Calculated properties

Q: What does PBE+D3(BJ) give for hexagonal ReZrS$_2$Te$_2$ (P$\bar{6}$m2, No. 187)?
A: The total magnetic moment is 0.31 μB/formula unit.

Q: What does r²SCAN+rVV10 give for Cr2Ge3O10 (Cm)?
A: The total magnetic moment per formula unit is 4.00 μB.

Q: What does r²SCAN give for orthorhombic PtTa$_7$B$_8$ (Pmmm, No. 47)?
A: The total magnetic moment is 0.00 μB/formula unit.

Q: What does r²SCAN+rVV10 give for trigonal ZnHgMg$_{34}$Se$_{36}$ (P$\bar{3}$m1, No. 164)?
A: The M$_{tot}$ is 0.00 μB per formula unit.

Q: What does r²SCANh give for orthorhombic TaCu$_2$NaSe$_4$ (Ama2, No. 40)?
A: The magnetic moment is 0.00 μB per formula unit.

Task: estimate the HSE03 result for hexagonal Mn$_2$CuAgO$_4$ (P$\bar{6}$m2, No. 187) (remark: not the ground state).
Answer: total spin moment per formula unit 8.0 μB

Task: estimate the r²SCAN result for hexagonal In$_2$CaP$_2$ (P6$_3$/mmc, No. 194).
Answer: net moment 0.00 μB/formula unit

Task: estimate the HSEsol result for rhombohedral Al$_2$CdSe$_4$ (R$\bar{3}$m, No. 166).
Answer: total spin moment 0.00 μB/formula unit

Task: estimate the r²SCAN result for cubic OsCrBa$_2$O$_6$ (Fm$\bar{3}$m, No. 225).
Answer: net moment 0.00 μB/formula unit

Q: What does PBE+U give for orthorhombic Fe4GdGe2 (Pnnm) (remark: another spin order may be lower)?
A: The magnetic moment per formula unit is 1.21 μB.

Task: estimate the r²SCAN+rVV10 result for tetragonal InHg$_2$AgTe$_4$ (I$\bar{4}$2m, No. 121).
Answer: total spin moment 0.00 μB/formula unit

Task: estimate the PBEsol result for cubic FeCa$_2$TeO$_6$ (Fm$\bar{3}$m, No. 225) (remark: another spin order may be lower).
Answer: total magnetic moment per formula unit 4.09 Bohr magnetons

Task: estimate the r²SCAN result for tetragonal CoCu$_2$Ba$_2$O$_2$Se$_2$ (I4/mmm, No. 139) (remark: doubtful: the run may have ended in a false, metastable or unconverged electronic or spin state; another spin order may be lower).
Answer: magnetic moment 2.71 μB per formula unit

Q: What does r²SCAN+rVV10 give for monoclinic BiAsO$_3$ (P2$_1$/c, No. 14)?
A: The magnetic moment per formula unit is 0.00 μB.

Task: estimate the r²SCAN+U result for Fe11TiO16 (Pnnm).
Answer: net magnetic moment 10.00 μB/formula unit

Task: estimate the r²SCAN result for tetragonal Pt$_5$GeSi (P4/mmm, No. 123).
Answer: total spin moment 0.00 μB per formula unit

Task: estimate the r²SCAN result for tetragonal Pd$_2$RhTh (P4$_2$/mmc, No. 131).
Answer: net magnetic moment 0.00 μB per formula unit

Task: estimate the LDA result for VMn2Si (Fm-3m).
Answer: total magnetic moment 0.00 μB per formula unit

Task: estimate the BEEF-vdW result for triclinic CrAs$_2$S$_4$ (P$\bar{1}$, No. 2).
Answer: net magnetic moment 0.00 μB per formula unit

Q: What does HSEsol give for ZrSnSe4 (P2/m)?
A: The magnetic moment per formula unit is 0.00 μB.

Q: What does r²SCAN+rVV10 give for orthorhombic Al$_2$LuLaO$_6$ (Pmn2$_1$, No. 31)?
A: The net magnetic moment is 0.00 μB/formula unit.

Task: estimate the r²SCAN result for LiBa2YH4O2 (I4/mmm).
Answer: magnetic moment per formula unit 0.00 μB

Q: What does PBEsol give for MnP-type FeP (Pnma) (remark: not the ground state)?
A: The magnetic moment is 0.36 μB/formula unit.

Q: What does r²SCAN+rVV10 give for triclinic Zn$_3$WAs$_4$ (P1, No. 1)?
A: The total spin moment is 0.00 μB per formula unit.